DFT results

Formula  Symmetry  Functional  Result  measured
Cu3Cd2Ga  P63/mmc, No. 194  r2SCAN meta-GGA  shear modulus 54 GPa; modulus of elasticity in tension 140 GPa  -
Ba2NiZn  R3m, No. 160  r2SCAN+rVV10  shear modulus 6 GPa; modulus of elasticity in tension 17 GPa  -
Mg2Zr2Ti  I4/mmm  r2SCAN meta-GGA  shear modulus 40.5 GPa; modulus of elasticity in tension 101 GPa; Poisson ratio 0.25; ρ_calc 4.26 g/cm^3; bulk modulus (K) 66.9 GPa; universal anisotropic index 1.2  -
Cs2V2O6·H2O  Pbcm, No. 57  r2SCAN meta-GGA  shear modulus 9.4 GPa; modulus of elasticity in tension 24.8 GPa; Poisson ratio 0.32; ρ_calc 3.41 g/cm^3; bulk modulus (K) 22.5 GPa; universal anisotropic index 0.57  -
GaS  R3m  r2SCAN+rVV10  shear modulus 23.3 GPa; modulus of elasticity in tension 57.5 GPa; Poisson ratio 0.23; ρ_calc 3.92 g/cm^3; bulk modulus (K) 28.3 GPa; universal anisotropic index 3.7  GaS (P63/mmc): density 3.86 g/cm³ (298 K), bulk modulus 37 GPa
FeTiTaO6  Fdd2  r2SCAN+U  shear modulus 56 GPa; modulus of elasticity in tension 154 GPa  -
Y2Rh5Ga2Bi  P4/mbm, No. 127  r2SCAN meta-GGA  shear modulus 60.5 GPa; modulus of elasticity in tension 159 GPa; Poisson ratio 0.32; ρ_calc 9.89 g/cm^3; bulk modulus (K) 145 GPa; universal anisotropic index 0.10  -
Ca3Ni6Zn2  Im-3m  r2SCAN meta-GGA  shear modulus 45.7 GPa; modulus of elasticity in tension 117 GPa; Poisson ratio 0.28; ρ_calc 5.79 g/cm^3; bulk modulus (K) 87.3 GPa; universal anisotropic index 0.27  -
Eu3Al2Ge4  C2/m  r2SCAN meta-GGA  shear modulus 37.9 GPa; modulus of elasticity in tension 92.8 GPa; Poisson ratio 0.22; ρ_calc 6.45 g/cm^3; bulk modulus (K) 54.6 GPa; universal anisotropic index 0.76  -
Hf3MoB4  Pm, No. 6  r2SCAN meta-GGA  shear modulus 176 GPa; modulus of elasticity in tension 420 GPa; Poisson ratio 0.19; ρ_calc 11.5 g/cm^3; bulk modulus (K) 224 GPa; universal anisotropic index 0.17  -
MgMnZrS4  Imma, No. 74  r2SCAN meta-GGA  shear modulus 24.3 GPa; modulus of elasticity in tension 65.2 GPa; Poisson ratio 0.34; ρ_calc 3.29 g/cm^3; bulk modulus (K) 69.7 GPa; universal anisotropic index 1.2  -
Y4CO3  P2/c, No. 13  r2SCAN meta-GGA  shear modulus 99.9 GPa; modulus of elasticity in tension 245 GPa; Poisson ratio 0.23; ρ_calc 5.95 g/cm^3; bulk modulus (K) 149 GPa; universal anisotropic index 0.10  -
Y3N2  R-3m, No. 166  r2SCAN+D4  shear modulus 50 GPa; modulus of elasticity in tension 128 GPa  -
UReB4  Cmmm, No. 65  r2SCAN meta-GGA  shear modulus 219 GPa; modulus of elasticity in tension 511 GPa; Poisson ratio 0.17; ρ_calc 12.6 g/cm^3; bulk modulus (K) 254 GPa; universal anisotropic index 0.12  -
Sc3Pd4In  R-3m  r2SCAN meta-GGA  shear modulus 40.4 GPa; modulus of elasticity in tension 109 GPa; Poisson ratio 0.35; ρ_calc 7.94 g/cm^3; bulk modulus (K) 124 GPa; universal anisotropic index 0.40  -
V2Fe2Co2GeSi  P-4m2, No. 115  r2SCAN meta-GGA  shear modulus 104 GPa; modulus of elasticity in tension 272 GPa; Poisson ratio 0.30; ρ_calc 7.90 g/cm^3; bulk modulus (K) 230 GPa; universal anisotropic index 0.78  -